compound, symmetry, method, result
TiTaGe, I4/mmm, PET-OMat-S (machine-learned potential), unit cell volume 207.2 Å³; number of formula units Z 4
TiSe2, C2/m, PET-MAD-S 1.6 (machine-learned potential), unit cell volume 607.3 Å³; number of atoms in the cell 24
Pt5Ni, P4/mmm, AM05, unit cell volume (6 atoms) 84.96 Å³
rubidium zinc bromide (Rb₂ZnBr₄), P2₁/m, r2SCANh, unit cell volume 503.2 Å³; number of formula units Z 2; volume per atom 35.94 Å³
Ge2SbAlTe5, P3m1, rev-vdW-DF2, unit cell volume 256.0 Å³; number of formula units Z 1
Sc2IrIn8, P4/mmm, DFT (r2SCAN), unit cell volume (Z = 1) 244.5 Å³; volume per atom 22.23 Å³
sodium hexafluorophosphate (NaPF₆), P6₃22, DFT-PBEsol, unit cell volume 784.3 Å³; number of formula units Z 6
PuCoGa₅, P4/mmm, DFT (r2SCAN), unit cell volume (Z = 1) 119.8 Å³